Computed values

Calculations on rock-salt BaS (space group Fm-3m) with DFT (PBEsol) yield a conventional cell volume (8 atoms) of 255.1 Å³.
Calculations on orthorhombic AlWO₄ (space group Cmmm) with r²SCAN+U yield a unit cell volume (12 atoms) of 120.7 Å³ and a volume per atom of 10.06 Å³.